GaLiSi2N4 (space group Pc, No. 7) was studied in HSE, where its net magnetic moment equals 0.00 μB per formula unit.
RuCoNi (space group I4mm) was studied in r2SCAN+rVV10 (remark: doubtful; another spin order may be lower), where its magnetic moment equals 3.03 μB/formula unit.
Within r²SCAN, La2BiO2 (space group Cmce) is found to have a magnetic moment per formula unit of 0.00 μB.
Within WC, ZnNi9Sb2 (space group P4/mmm, No. 123) is found to have a magnetic moment of 0.21 μB per formula unit.
BeCN2 (space group I-4m2, No. 119) was studied in r2SCANh, where its total spin moment equals 0.00 μB per formula unit.
Within r2SCAN+rVV10, rock-salt TlBr (space group Fm-3m) is found to have a total magnetic moment per formula unit of 0.00 μB.
Within r²SCAN, PdAg4Au7 (space group P3m1) is found to have a total magnetic moment of 0.00 μB/formula unit.
ZrHfO2F4 (space group C2, No. 5) was studied in r²SCAN, where its magnetic moment equals 0.00 μB per formula unit.
Within r²SCAN, FeScC2 (space group P4/nmm, No. 129) (remark: other calculations of this phase find no net moment) is found to have a total magnetic moment of 1.83 μB per formula unit.
Within HSE, Cr2SrC2 (space group I4/mmm, No. 139) (remark: another spin order may be lower) is found to have a total moment μ_tot of 4.85 μB per formula unit.
Within r2SCAN+rVV10, GeW2S6 (space group Pm) is found to have a net magnetic moment of 0.00 μB per formula unit.
Within r²SCAN, NiMo3Ge3Si (space group R3, No. 146) is found to have a total spin moment of 0.00 μB/formula unit.